First-principles data

PBEsol gives Hf4Ni in I4/mmm, no. 139 a unit-cell volume of 189.5 Å³, a number of formula units Z of 2 and a volume per atom of 18.95 Å³.